| Formula | Case | Theory | Lattice parameter a [Å] | ⟨d_NN⟩ [Å] | Thickness excluding van der Waals radii [Å] |
|---|---|---|---|---|---|
| InGaSSe2 | ultrathin sheet | r2SCAN+D3(BJ) | 3.877 | 2.425 | 6.270 |